DFT results

r²SCAN+U predicts that GaMn2O7Sr2Y [Ima2] has a net magnetic moment μ of 0.00 Bohr magnetons per atom.
r²SCAN+U gives Cu6NbO8 [F222] a Bader partial charge averaged over Cu sites of 1.05 e, a Bader partial charge averaged over Nb sites of 2.88 e and a Bader partial charge averaged over O sites of -1.14 e.